Calculated properties

DFT (r2SCAN) run on TaRuOsAl (F-43m) finished: onset of interband transitions = 0.85 eV, solar absorptance of an opaque sample = 50 %, VLT (10 nm film) = 17 %, mean imaginary part of the interband dielectric function from 800 to 2500 nm = 2.9
hybrid DFT (HSE06) run on AlIn3N3Sb (Pmm2) finished: θ_D from elastic constants = 336.1 K